Computed values

When C21H15BrN2S in P-1, triclinic is calculated with r2SCAN+rVV10, the modulus of the bromine nuclear quadrupole coupling e²Qq/h is 601 MHz and the maximum bromine nuclear quadrupole resonance (NQR) frequency is 300 MHz.

When La2IrO5 in I4/m, tetragonal is calculated with r²SCAN, the average Bader volume of La is 18.2 Å^3, the average Bader volume of Ir is 14.4 Å^3 and the average Bader volume of O is 13.9 Å^3.

When barium diazide in P21/m, monoclinic is calculated with PBE+D3, the atomic volume is 16.3 Å³/atom.

We ran r2SCAN with spin–orbit coupling on n-type carriers in MgSnTe2 in R-3m, rhombohedral (remark: The undoped crystal's own electrons and holes change the coefficient by 10 μV/K or more up to 10²⁰ per cm³ at 300 K, up to 10²⁰ at 600 K and up to 10²⁰ at 900 K, and the second set's often at heavier doping and lower temperature too. Those values hang on the overlap, and on giving electrons and holes the same relaxation time. r2SCAN can close a real gap. HSE06 gives these bands no gap) and found that its maximum PF/τ at 300 K with a Seebeck coefficient of at least 100 μV/K in magnitude is 11 ×10¹⁰ W/(m K² s).

We ran r2SCAN with HSE06 band edges on a F-for-O substitution in zinc metavanadate in Pbcn, orthorhombic (site 8d at 0.25 0.36 0.4) (remark: further charges may be stable) and found that its unpaired electron count at charge +1 is 0.00 and its unpaired electron count at charge 0 is 1.

When amorphous Ti74Nb20Ta6 oxide is calculated with r2SCAN+rVV10 (remark: a learned potential made the glass), the average BEC of Nb is 6.34 e, the average BEC of O is -2.70 e, the average BEC of Ta is 6.39 e and the average BEC of Ti is 5.50 e.

We ran r²SCAN on Tb2Ni2Sn in Immm, orthorhombic (remark: 4f levels left out) and found that its calculated fundamental gap including spin–orbit effects is 0.00 eV.

We ran r²SCAN on LaIrO3 in Pnma, orthorhombic (at 300 K) and found that its phonon frequency below which 50% of the heat is carried for a grain size of 100 nm is 79 cm⁻¹ and its phonon frequency below which 90% of the heat is carried for a grain size of 100 nm is 186 cm⁻¹.

We ran linear response in PBEsol, with spin-orbit coupling on La2PbSe in P4/mmm, tetragonal and found that its λ with SOC is 0.13.

When Y2MgRh3 in P-3m1 is calculated with r²SCAN, the width of the photon-energy range with hyperbolic dispersion is 0.00 eV and the average interband contribution to Im(ε) in the 800–2500 nm range is 38.

When V2MoTe6 in C2/m is calculated with r2SCAN+rVV10, the largest magnetic moment from the spin density integrated over an atomic sphere is 1.28 μ_B.

We ran HSE on a F-for-O substitution in Ba2NdSbO6 in R-3, rhombohedral (remark: 4f levels left out) and found that its (1+/1−) transition level above the valence band is 4.10 eV and its (1+/1−) transition level below the conduction band is 1.62 eV.

When Ti4In5Al2 in P2/m, monoclinic is calculated with r²SCAN, the density of states at the Fermi level is 0.43 per eV per atom.

When the Ga2AsP(001)–ZrSi interface is calculated with r²SCAN, the interface energy E_int is 0.66 J/m2.

We ran r2SCAN+rVV10 shifted to the HSE06 gap on C18H18S4 in P21/c, monoclinic and found that its E_onset (direct absorption, α = 1/μm) is 2.96 eV, its calculated offset of the absorption onset above the band gap is 0.04 eV, its E_onset (direct absorption, α = 10/μm) is 3.59 eV, its direct optical absorption coefficient α at λ = 589 nm is 0.00 per μm and its photovoltaic efficiency limit of a 0.5 μm film from direct optical transitions is 4.9 %.

We ran HSE06 with spin–orbit coupling on a GaSb/Cd0.8125Mg0.1875S0.4375Se0.5625 heterostructure, coherently strained to (110)-oriented GaSb and found that its ΔEv (GaSb relative to Cd0.8125Mg0.1875S0.4375Se0.5625) is 1.79 eV, its calculated band gap of GaSb is 0.593 eV and its calculated band gap of Cd0.8125Mg0.1875S0.4375Se0.5625 is 1.81 eV.

When HfGaAl in Cmmm is calculated with r²SCAN, the CIELAB lightness is 78, the CIE a* is -1, the colour coordinate b* is 0.00 and the CIELAB chroma C* is 1.

When FeRhSbO6 in P-31c, trigonal is calculated with r2SCAN+U, the magnetic moment on the rhodium atom is 0.45 μ_B.

When NaAgPbF6 in P42nm is calculated with r²SCAN, the electric field gradient Vzz at Pb is 7.55 ×10²¹ V/m² and the EFG asymmetry (Pb) is 0.70.

We ran r2SCAN with spin–orbit coupling on Mg3HfTi2N6 in C2/m, monoclinic (remark: The undoped crystal's own electrons and holes change the coefficient by 10 μV/K or more up to 10¹⁹ per cm³ at 900 K, and the second set's often at heavier doping and lower temperature too. Those values hang on the gap, and on giving electrons and holes the same relaxation time. r2SCAN usually makes a gap too narrow. HSE06 gives these bands a gap of 1.49 eV) and found that its intrinsic S at T = 600 K (DOS scattering model) is -97 μV K⁻¹ and its intrinsic S at T = 900 K (DOS scattering model) is -140 μV K⁻¹.

When the (010) facet of neodymium tritelluride in Cmcm, orthorhombic (2 Te termination above Nd) is calculated with r2SCAN+rVV10, the WF is 5.08 eV.

When interstitial H in Mg2GeSe4 in Pnma is calculated with HSE, the (1+/1−) transition level above the valence band is 1.75 eV and the (1+/1−) transition level below the conduction band is 0.67 eV.

We ran r2SCAN with spin–orbit coupling on p-type conduction in NiP2Se6 in C2, monoclinic (remark: The undoped crystal's own electrons and holes change the coefficient by 10 μV/K or more up to 10¹⁸ per cm³ at 300 K, up to 10²⁰ at 600 K and up to 10²¹ at 900 K, and the second set's often at heavier doping and lower temperature too. Those values, of which some even have their sign reversed, hang on the gap, and on giving electrons and holes the same relaxation time. r2SCAN usually makes a gap too narrow. HSE06 gives these bands a gap of 0.56 eV) and found that its thermoelectric power at 600 K and a carrier density of 1e+18 cm⁻³ is 7 μV K⁻¹, its thermoelectric power at 600 K and a carrier density of 1e+19 cm⁻³ is 55 μV K⁻¹, its thermoelectric power at 600 K and a carrier density of 1e+20 cm⁻³ is 214 μV K⁻¹ and its thermoelectric power at 600 K and a carrier density of 1e+21 cm⁻³ is 130 μV K⁻¹.

When Ga24Sb18Te25Se33 glass (at.%) is calculated with r2SCAN+rVV10 (remark: a learned potential made the glass; this method failed its lab check; its conductivities tend to be low), the kAF (T = 600 K) is 0.161 W/(m·K).

When Ag2CuIn2 in C2/m, monoclinic (+3% biaxial strain in the (010) plane, other dimensions held) is calculated with LDA, the N(E) within ~0.2 eV of EF is 0.302 states/eV per atom, the E_strain is 20.37 meV per atom and the mean in-plane stress σ∥ (positive = tensile) is 5.501 GPa.

We ran revM06 on Al3SiCP2N in P1 (remark: doubtful: it includes the strain energy of another functional's geometry) and found that its ΔE relative to the Pm ordered structure (62% unlike pairs) is 130.7 meV per atom.

When La2Pd3ZnP4 in P-4m2, tetragonal is calculated with r²SCAN, the La 5d PDOS at EF (states/eV/La atom) is 0.29, the La 4f PDOS at EF (states/eV/La atom) is 0.12, the Pd 4d PDOS at EF (states/eV/Pd atom) is 0.30, the Zn 3d PDOS at EF (states/eV/Zn atom) is 0.013 and the P 3p PDOS at EF (states/eV/P atom) is 0.35.

When Cs2GeBr4 in I4/mmm, tetragonal is calculated with PET-MAD-S 1.6 (machine-learned potential), the polycrystalline shear modulus in the Voigt-Reuss-Hill approximation is 6.66 GPa, the isotropic Young's modulus in the Voigt–Reuss–Hill (VRH) scheme is 17.56 GPa, the elastic stiffness constant C11 is 37.43 GPa, the elastic stiffness constant C12 is 6.82 GPa, the elastic stiffness constant C13 is 6.61 GPa and the elastic stiffness constant C33 is 30.86 GPa.

When Ti migration by the vacancy mechanism in Ti in P6/mmm (path: the easiest that leads in all three directions) is calculated with r2SCAN on a learned potential's paths, the migration energy for three-dimensional diffusion is 0.57 eV.

When chromium(III) vanadate in Cc, monoclinic is calculated with r2SCANh, the max. atomic moment is 2.36 μ_B, the net magnetization is 0.58 T and the min(E_non-FM) − EFM is 2 meV per magnetic atom. In the lab, CrVO4 (CrVO4 type, Cmcm) shows an ordered moment of 2.1 μB (for Cr, neutron diffraction).

When NdMgSn in I4/mmm, tetragonal is calculated with r²SCAN, the shear modulus G is 40.0 GPa, the E is 97.5 GPa, the lateral contraction ratio ν is 0.22, the volumetric mass density is 5.81 g/cc, the bulk modulus under hydrostatic loading is 57.5 GPa and the elastic anisotropy (universal index) is 0.67.

When Ni12GaSb3 in P4/mmm, tetragonal is calculated with r²SCAN, the Fermi-level DOS including spin-orbit effects is 0.54 per eV per atom.